Simulation summary

V4Cu3CaO12 (R-3) was studied in r2SCAN+U, where its states at the Fermi level equals 0.056 per eV per atom.

Zn4Pd2Sr3 (C2/m) was studied in r2SCAN meta-GGA, where its states at the Fermi level equals 0.49 per eV per atom.

Mg2RhGa3 (P63/mmc) was studied in r2SCAN meta-GGA, where its states at the Fermi level equals 0.35 per eV per atom.

Within r2SCAN meta-GGA, AlMo5V6 (Immm) is found to have a states at the Fermi level of 0.69 per eV per atom.

Within r2SCAN+rVV10, Ag4SbTe2 (C2) is found to have a states at the Fermi level of 0.28 per eV per atom.

Within r2SCAN meta-GGA, Ru3WTa6 (P2_1/m) is found to have a states at the Fermi level of 0.32 per eV per atom.

Sn6Ru4Ba (I-42m) was studied in r2SCAN meta-GGA, where its states at the Fermi level equals 0.53 per eV per atom.

RhPdNiS4 (Imma) was studied in r2SCAN meta-GGA, where its states at the Fermi level equals 0.47 per eV per atom.